{"formula": "AgCd2TeO6", "sg": "P1, No. 1", "xc": "r2SCAN shifted to the HSE06 gap", "refractive index at long wavelengths": 2.32, "electronic permittivity": 5.38, "birefringence at long wavelengths": 0.409, "birefringence at 589 nm": 0.442, "onset of direct absorption at 1 per μm [eV]": 1.97}
{"formula": "FrNa2NbO4", "sg": "I-42m", "xc": "r2SCAN shifted to the HSE06 gap", "refractive index at long wavelengths": 1.76, "electronic permittivity": 3.09, "refractive index at 589 nm": 1.79, "birefringence at long wavelengths": 0.013, "birefringence at 589 nm": 0.013, "Abbe number": 39}
{"formula": "BaGaAsO", "sg": "P63mc, No. 186", "xc": "r2SCAN shifted to the HSE06 gap", "refractive index at long wavelengths": 2.70, "electronic permittivity": 7.31, "refractive index at 589 nm": 2.94, "birefringence at long wavelengths": 0.623, "birefringence at 589 nm": 0.816, "onset of direct absorption at 1 per μm [eV]": 1.74}
{"formula": "CaZn2(BO3)2", "sg": "P-3, No. 147", "xc": "r2SCAN+rVV10 shifted to the HSE06 gap", "refractive index at long wavelengths": 1.71, "electronic permittivity": 2.92, "refractive index at 589 nm": 1.73, "birefringence at long wavelengths": 0.068, "birefringence at 589 nm": 0.072, "Abbe number": 51}
{"formula": "Sr2Ti6O11N2", "sg": "Cm, No. 8", "xc": "r2SCAN shifted to the HSE06 gap", "refractive index at long wavelengths": 2.31, "electronic permittivity": 5.34, "refractive index at 589 nm": 2.43, "birefringence at long wavelengths": 0.179, "birefringence at 589 nm": 0.251, "Abbe number": 14}
{"formula": "lithium calcium gadolinium selenide (LiCaGdSe3)", "sg": "C2/m, No. 12", "xc": "r2SCAN shifted to the HSE06 gap", "refractive index at long wavelengths": 2.45, "electronic permittivity": 6.02, "refractive index at 589 nm": 2.66, "birefringence at long wavelengths": 0.052, "birefringence at 589 nm": 0.069, "onset of direct absorption at 1 per μm [eV]": 2.46}
{"formula": "Na2ZnSi2O6", "sg": "Fdd2, No. 43", "xc": "r2SCAN shifted to the HSE06 gap", "refractive index at long wavelengths": 1.56, "electronic permittivity": 2.42, "refractive index at 589 nm": 1.57, "birefringence at long wavelengths": 0.002, "birefringence at 589 nm": 0.002, "Abbe number": 65}
{"formula": "thallium yttrium titanium sulfide (Tl2Y2TiS6)", "sg": "C2/m, No. 12", "xc": "r2SCAN+rVV10 shifted to the HSE06 gap", "refractive index at long wavelengths": 2.73, "electronic permittivity": 7.43, "refractive index at 589 nm": 3.24, "birefringence at long wavelengths": 0.178, "birefringence at 589 nm": 0.467, "onset of direct absorption at 1 per μm [eV]": 1.71}